{"compound": "Fe2(O2)F5", "space_group": "Imma", "method": "r2SCAN+U", "calculated band gap volume deformation potential [eV]": 10.4, "calculated V(∂E_g^dir/∂V) [eV]": 10.4, "volume scaling exponent of the magnetic moment": 0.08}